[HSE06] monoclinic WAs₂ [C2/m]: volume of the conventional unit cell = 193.0 Å³, number of formula units Z = 4, volume per atom = 16.09 Å³
[LDA] cubic K₂HfNbO₆ [Fm3̄m]: volume of the conventional unit cell (Z = 4) = 518.4 Å³
[r²SCAN+rVV10] rhombohedral CPN₃ [R3̄c]: volume of the conventional unit cell (hexagonal axes) = 207.3 Å³, number of formula units Z = 6
[PBEsol] pseudobrookite-type Sc₂TiO₅: volume of the conventional unit cell = 394.9 Å³, number of formula units Z = 4, volume per atom = 12.34 Å³
[PBE] Li2H2SbCl [Pm]: volume of the conventional unit cell (Z = 1) = 114.4 Å³, volume per atom = 19.07 Å³
[r²SCAN+U] Zn3MnO4 [P3m1]: volume of the conventional unit cell (Z = 1) = 97.36 Å³
[r2SCAN] monoclinic Sr₃CoNbN₄ [P2₁/c]: volume of the conventional unit cell = 635.4 Å³, number of formula units Z = 4
[r²SCAN+D3(BJ)] orthorhombic TiP₄ [Cmmm]: volume of the conventional unit cell = 159.1 Å³, number of atoms in the cell = 10